| Compound | Space group | Functional | Remark | Result |
|---|---|---|---|---|
| YRu2Cd3 | P6/mmm, #191 | SevenNet-0 (machine-learned potential) | - | cell volume V (Z = 1) 122.8 Å³ |
| NdNiSb | F-43m, #216 | r2SCAN | - | cell volume V 273.0 Å³; number of atoms in the cell 12; volume per atom 22.75 Å³ |
| Li2Mg6NiCu6Sn7 | R3, #146 | r2SCAN | - | cell volume V (hexagonal axes) 1236 Å³; number of atoms in the cell 66 |
| Ti3Ni3PtBi4 | Cm, #8 | r2SCAN | - | cell volume V (22 atoms) 449.8 Å³; volume per atom 20.44 Å³ |
| PtPd3P | C2/m, #12 | mBEEF | - | cell volume V 295.0 Å³; number of atoms in the cell 20 |
| BaSr4Zn | P4/mmm, #123 | r2SCAN+SOC | - | cell volume V 288.6 Å³; number of atoms in the cell 6 |
| Co2PI | P-6m2, #187 | PET-OMat-S (machine-learned potential) | - | cell volume V 63.67 Å³; number of atoms in the cell 4 |
| BeAg2SnS4 | I-42m | LDA | - | cell volume V (16 atoms) 318.0 Å³; volume per atom 19.87 Å³ |
| Ga4GeSiS4 | R3m | r2SCAN | - | cell volume V (hexagonal axes) 674.1 Å³; number of formula units Z 3; volume per atom 22.47 Å³ |
| Hf2Ta2CN3 | P3m1 | SG4 | - | cell volume V 88.13 Å³; number of atoms in the cell 8 |
| Mg4TiSiO8 | P3m1, #156 | r2SCAN | - | cell volume V 151.6 Å³; number of formula units Z 1 |
| AgCo2GaTe4 | I-42m, #121 | SevenNet-0 (machine-learned potential) | not the ground state | cell volume V (16 atoms) 438.8 Å³ |
| Cu2GaZn3 | P-4m2, #115 | PBEsol | - | cell volume V (Z = 1) 91.34 Å³; volume per atom 15.22 Å³ |
| TiSnZrS3Se3 | R3, #146 | rev-vdW-DF2 | - | cell volume V (hexagonal axes) 630.3 Å³; number of atoms in the cell 27 |
| LiCaBi | Pnma, #62 | PBE | - | cell volume V (Z = 4) 316.6 Å³ |
| GaBiSe | P21/m, #11 | r2SCAN+rVV10 | - | cell volume V 177.7 Å³; number of atoms in the cell 6 |
| Hf4S7Se | P3m1, #156 | PBE+D3(BJ) | - | cell volume V 262.3 Å³; number of atoms in the cell 12 |
| PbSn2SSe2 | I4/mmm, #139 | PBEsol | - | cell volume V (12 atoms) 312.2 Å³ |
| Ti15Sn4MoO40 | P1, #1 | r2SCANh | - | cell volume V 645.0 Å³; number of formula units Z 1; volume per atom 10.75 Å³ |
| Li2TlCl3 | Immm, #71 | r2SCAN | - | cell volume V 269.6 Å³; number of formula units Z 2; volume per atom 22.47 Å³ |
| ZrTi2 | P6/mmm, #191 | r2SCAN | - | cell volume V 58.86 Å³; number of formula units Z 1 |
| LiBF4 | C2221, #20 | r2SCAN | - | cell volume V 310.1 Å³; number of atoms in the cell 24; volume per atom 12.92 Å³ |
| Na2SO3 | P-3, #147 | revPBE | - | cell volume V (12 atoms) 175.9 Å³; volume per atom 14.66 Å³ |
| HfGe2O6 | C2/c, #15 | HSE06 | - | cell volume V (36 atoms) 508.7 Å³ |